Nb6Ta3Ti [P21/m] | r²SCAN | magnitude of the Ti spin magnetic moment with spin-orbit coupling: 0.51 Bohr magnetons
ZnV2CrN [P4/mmm] | SevenNet-0 (machine-learned potential) | ΔEf: -0.55 eV per atom